DFT results

Task: estimate the DFT (PBEsol) result for Cu₂Sc in I4/mmm.
Answer: elastic constant C13 87.95 GPa, elastic constant C33 185.2 GPa, elastic constant C44 55.81 GPa and ν (Hill average) 0.317

Q: What does DFT (PBE) give for Co₂RuTa in P4/mmm?
A: The elastic constant C13 is 185.3 GPa, the elastic constant C33 is 371.1 GPa, the elastic constant C44 is 174.2 GPa, the ν (Hill average) is 0.284, the polycrystalline P-wave velocity is 5.793 km s⁻¹ and the transverse acoustic velocity v_T in polycrystalline form is 3.181 km s⁻¹.

Task: estimate the DFT (PBEsol) result for ilmenite-type magnesium metagermanate (pressurized to 4 GPa).
Answer: elastic constant C13 101.1 GPa, elastic constant C33 311.4 GPa, elastic constant C44 93.71 GPa, ν (Hill average) 0.272, polycrystalline P-wave velocity 8.178 km s⁻¹ and transverse acoustic velocity v_T in polycrystalline form 4.578 km s⁻¹
Experimentally, MgGeO3 (ilmenite structure, R-3) at ambient pressure has a longitudinal speed of sound of 7.97 km/s (polycrystal) and a transverse speed of sound of 4.21 km/s (polycrystal).

Task: estimate the DFT (PBEsol) result for Al₂InN₄Sc in R3̄m.
Answer: elastic constant C13 93.39 GPa, elastic constant C33 491.3 GPa, elastic constant C44 132.9 GPa, ν (Hill average) 0.229, polycrystalline P-wave velocity 8.699 km s⁻¹ and transverse acoustic velocity v_T in polycrystalline form 5.159 km s⁻¹